HSE run on RuPb2 (I4/mcm), at 1.5 GPa finished: volume = 21 Å³ per atom
r²SCAN+U run on monoclinic CsLiUCl5 (#15) finished: effective density of valence states at 300 K = 1e+21 per cm³, distance to the next valence band of its spin = 0.00 eV
r²SCAN run on tetragonal ordered BeSn0.5Si0.5P2 (#82) (remark: signs depend on the cell's orientation) finished: ions' part of the Pockels coefficient (r63) = 0.00 pm/V, ions' part of the Pockels coefficient (r41) = 0.34 pm/V, ions' part of the Pockels coefficient (r51) = -0.05 pm/V, ions' part of the Pockels coefficient (r13) = -0.14 pm/V
r²SCAN run on Pd8GaSi2 (C2/m) finished: shear modulus = 40.2 GPa, Young's modulus = 112 GPa, Poisson ratio = 0.39, density = 10.1 g/cm³, hydrostatic bulk modulus = 163 GPa, universal anisotropy index = 1.3
r²SCAN+rVV10 run on Cs2MnNp2S6 (C2/m) finished: energy above hull = 21 meV/atom, cohesive energy = 4.67 eV/atom, density = 4.99 g/cm³, formation energy with spin-orbit coupling = -1.641 eV/atom
r²SCAN run on BaAm2Si2S8 (Cc) finished: magnetisation = 0.43 T
r²SCAN+SOC run on monoclinic Sb2O5 (#15), electron transport finished: Seebeck coefficient at 600 K (doping 1e+18 per cm³) = -410 μV/K, Seebeck coefficient at 600 K (doping 1e+19 per cm³) = -220 μV/K, Seebeck coefficient at 600 K (doping 1e+20 per cm³) = -75 μV/K
SevenNet-l3i5 (machine-learned potential) run on trigonal NiRhAl2 (#156) finished: lowest optical phonon at the zone centre (negative if imaginary) = 85.91 cm⁻¹
r²SCAN+SOC run on orthorhombic Ba3SnO (#74), positive charge carriers (holes) (remark: The undoped crystal's own electrons and holes change the coefficient by 10 μV/K or more up to 10¹⁹ per cm³ at 300 K, up to 10²⁰ at 600 K and up to 10²⁰ at 900 K, and the second set's often at heavier doping and lower temperature too. Those values hang on the gap, and on giving electrons and holes the same relaxation time. r2SCAN can close a real gap) finished: highest power factor over relaxation time (300 K) = 5.3 ×10¹⁰ W/(m K² s), highest power factor over relaxation time (600 K) = 19 ×10¹⁰ W/(m K² s), highest power factor over relaxation time (900 K) = 39 ×10¹⁰ W/(m K² s)
r²SCAN+SOC run on orthorhombic Ba2BiInSe5 (#36), positive charge carriers (holes) finished: Seebeck coefficient at 600 K (doping 1e+18 per cm³) = 634 μV/K, Seebeck coefficient at 600 K (doping 1e+19 per cm³) = 436 μV/K, Seebeck coefficient at 600 K (doping 1e+20 per cm³) = 242 μV/K, Seebeck coefficient at 600 K (doping 1e+21 per cm³) = 68 μV/K
r²SCAN run on monoclinic Fe7Sn8 (#10) finished: shear modulus = 50.8 GPa, Young's modulus = 127 GPa, Poisson ratio = 0.25, density = 8.05 g/cm³, hydrostatic bulk modulus = 83.6 GPa, universal anisotropy index = 0.36
r²SCAN+rVV10 run on Fm-3m Cu(110) on Cmc21 Sr2Nb2O7(010) (remark: this method failed a lab check: work of separation) finished: work of separation = 0.734 J/m²
r²SCAN+rVV10 run on orthorhombic K2ZnPo2 (#72) finished: energy above hull = 0.0 meV/atom, cohesive energy = 2.53 eV/atom, density = 5.02 g/cm³, formation energy with spin-orbit coupling = -0.767 eV/atom
r²SCAN run on Ti4Ta2NbMo2 (P-1) finished: absorption of a small sphere in water (400 to 700 nm) = 13 μm²/μm³, absorption of a small sphere in water (700 to 1350 nm) = 4.0 μm²/μm³
GGA-PBEsol run on tetragonal YPtP2 (#119) finished: bulk modulus = 136 GPa
r²SCAN+rVV10 run on CsK3 (P63/mmc), (0001) surface finished: surface energy = 0.1 J/m²